Simulation summary

tetragonal intermetallic ZrMn2 [I4/mmm] | SCAN | unit cell volume 84.19 Å³ | number of atoms in the cell 6